Computed values

formula  symmetry  method  result
BiAl₂SbO₈  Cmmm  r2SCAN  mean phonon frequency (Bi) 167 cm-1; mean phonon frequency (Al) 378 cm-1; mean phonon frequency (Sb) 246 cm-1; mean phonon frequency (O) 484 cm-1
La₈As₃Se₄S  R-3m  r2SCAN+rVV10  colour CIELAB (L*) 50; colour CIELAB (a*) -12; colour CIELAB (b*) -10; colour CIELAB (C*) 16
InTi4Se8  F-43m  HSE06  sizes of the largest moments within atomic spheres (Ti) 0.68 μB
AgReTe₄  P2₁/c  r2SCAN+rVV10  volume 25.2 Å³/atom